When the InP–InAs0.6875P0.3125 heterointerface grown on InP(110) is calculated with HSE06+SOC, the CBM of InAs0.6875P0.3125 relative to InP is -0.254 eV, the VBM of InP relative to InAs0.6875P0.3125 is -0.471 eV, the theoretical bandgap of InP is 1.384 eV and the theoretical bandgap of InAs0.6875P0.3125 is 0.660 eV.

We ran r2SCAN meta-GGA on BaLa3Te4 (barium lanthanum telluride) [Cmmm, orthorhombic] and found that its density of electronic states g(E) within roughly 0.4 eV on either side of the Fermi level is 0.562 states/eV per atom.

We ran r²SCAN+rVV10 on ZnMnIn4S8 [Cm] (at 600 K) and found that its lattice contribution to the thermal conductivity along a within one grain of size 100 nm is 0.51 W/(m·K), its lattice contribution to the thermal conductivity along b within one grain of size 100 nm is 2.5 W/(m·K) and its lattice thermal conductivity along the c axis within a single 100 nm grain is 2.3 W/(m·K).

When Ag2CdSiSSe3 [Cm] is calculated with r2SCAN meta-GGA, the bulk modulus B0 is 55 GPa.

We ran HSE06 hybrid DFT on C16H12FeO2Se [P-1] and found that its theoretical minimum vertical gap between the valence and conduction bands is 2.75 eV and its theoretical SOC-corrected band gap is 2.73 eV.

We ran r2SCAN meta-GGA on AcPdSi3 [I4mm] and found that its number of electrons in occupied 6d states per Ac atom is 2.3, its actinium 6d band centre (filled states only, Fermi level at zero) is -3.84 eV, its number of electrons in occupied 5f states per Ac atom is 0.6, its actinium 5f band centre (filled states only, Fermi level at zero) is -3.57 eV, its number of electrons in occupied 4d states per Pd atom is 9.2 and its palladium 4d band centre (filled states only, Fermi level at zero) is -4.29 eV.

We ran PBEsol+D3 on Zn3CdSn4As6Sb2 [P1] (remark: doubtful: it includes the strain energy of another functional's geometry) and found that its formation energy referenced to the C2 phases of Cd2Sn2As3Sb and Zn2Sn2As3Sb is 3.859 meV atom⁻¹.

When RbGePo3 [P-1, triclinic] is calculated with r²SCAN+rVV10, the formation enthalpy is -0.35 eV/atom.

We ran r²SCAN+rVV10 shifted to the HSE06 gap on C8H16Au2N8Zn [C2/m, monoclinic] and found that its principal refractive index at 589 nm (axis close to the bc-plane normal) is 1.83, its refractive index at 589 nm for light polarized along b is 1.86 and its refractive index at 4° from [001] at a wavelength of 589 nm is 2.26.

When Y3PbC (yttrium lead carbide) [Pm-3m, cubic] is calculated with r2SCAN meta-GGA, the average Bader volume per Y atom is 17.3 Å³, the average Bader volume per Pb atom is 46.7 Å³ and the average Bader volume per C atom is 19.7 Å³.

We ran GGA-PBEsol on MoWB2O8 [P-4] (2 + 2 superlattice) and found that its magnetization M is 0.08 Bohr magnetons per atom.

When Be on the Ge site in ordered BeGeAs1.5P0.5 [C2, monoclinic] (in the growth limit that most favours this defect) is calculated with r²SCAN with HSE06 band edges (remark: further charges may be stable), the defect formation energy E^f for a mid-gap Fermi level is 0.44 eV.

When CsAt [Pm-3m, cubic] is calculated with r²SCAN+rVV10 shifted to the HSE06 gap, the long-wavelength refractive index is 1.93, the ε∞ is 3.72, the refractive index at a wavelength of 589 nm is 2.00, the Abbe number is 20, the threshold energy for direct absorption of 1 per micrometer is 4.01 eV and the theoretical absorption threshold measured from the band-gap energy is 0.16 eV.

We ran r²SCAN+rVV10 on Al2TeSeCl2 [Cm, monoclinic] and found that its volume per atom is 28.6 A^3/atom.

We ran r2SCAN meta-GGA on La3O2F5 [Pnma, orthorhombic] and found that its B/G is 1.76, its compressional wave velocity is 4.28 km s⁻¹, its vt is 2.43 km s⁻¹, its vm is 2.70 km s⁻¹, its ΘD is 323 K and its minimal lattice thermal conductivity (k_min) is 0.82 W/(m·K).

We ran r2SCAN meta-GGA on dolomite-type CaSnB2O6 and found that its B/G is 2.01, its compressional wave velocity is 7.18 km s⁻¹, its vt is 3.93 km s⁻¹, its vm is 4.38 km s⁻¹, its ΘD is 586 K and its minimal lattice thermal conductivity (k_min) is 1.7 W/(m·K).

When alpha-ZrNI is calculated with r²SCAN+rVV10, the 11 component of the elastic stiffness tensor in Voigt notation is 160 GPa, the 12 component of the elastic stiffness tensor in Voigt notation is 47.0 GPa, the 13 component of the elastic stiffness tensor in Voigt notation is 12.6 GPa, the 22 component of the elastic stiffness tensor in Voigt notation is 141 GPa, the 23 component of the elastic stiffness tensor in Voigt notation is 13.4 GPa and the 33 component of the elastic stiffness tensor in Voigt notation is 34.3 GPa.

When InSnF7 (indium tin fluoride) [P21/c, monoclinic] is calculated with r2SCAN meta-GGA, the 44 component of the elastic stiffness tensor in Voigt notation is 57.3 GPa, the 55 component of the elastic stiffness tensor in Voigt notation is 48.1 GPa, the 66 component of the elastic stiffness tensor in Voigt notation is 42.4 GPa, the 15 component of the elastic stiffness tensor in Voigt notation is 9.4 GPa, the 25 component of the elastic stiffness tensor in Voigt notation is -24.1 GPa and the 35 component of the elastic stiffness tensor in Voigt notation is -9.6 GPa.

We ran r2SCAN meta-GGA on substitutional Se on the P site paired with substitutional Si on the In site in zinc-blende InP [F-43m, cubic] and found that its lowest obtained energy ΔE_min at 4.9 Å defect spacing and charge +2, measured from the closest-pair configuration is -0.36 eV.

We ran r²SCAN+U on Ca2FePtO6 (calcium iron platinum oxide) [P21/c, monoclinic] and found that its Fermi-level DOS projected onto Ca 3d orbitals (per eV per Ca atom) is 0.055, its Fermi-level DOS projected onto Fe 3d orbitals (per eV per Fe atom) is 0.13, its Fermi-level DOS projected onto Pt 5d orbitals (per eV per Pt atom) is 1.55 and its Fermi-level DOS projected onto O 2p orbitals (per eV per O atom) is 0.51.

When GdPoCl [P4/nmm, tetragonal] is calculated with r²SCAN+rVV10 shifted to the HSE06 gap, the theoretical absorption threshold measured from the band-gap energy is 0.35 eV, the threshold energy for direct absorption of 10 per micrometer is 1.80 eV, the coefficient of direct absorption for 589 nm light is 8.5 per μm and the ideal solar cell efficiency for a 0.5 μm thick absorber with direct absorption only is 22.9 %.

When substitutional Li on the Mg site in MgYAu2 intermetallic [P63/mmc, hexagonal] (1/8 substitution) is calculated with HSE06 hybrid DFT, the substitutional energy is 0.29 eV.

When N on O's site in SrTiO3 [P4mm] (site 1b at 0.5 0.5 0.02, in the growth that favours it most) is calculated with r²SCAN with HSE06 band edges (remark: further charges may be stable; By its imaginary polar vibration the perfect crystal would distort at 0 K, and these numbers are for the undistorted form), the defect formation energy E^f for a mid-gap Fermi level is 1.75 eV.

We ran r2SCAN meta-GGA on ZrTiCo2Ir2Zn2 [P-4m2] and found that its magnetization M is 0.00 Bohr magnetons per atom.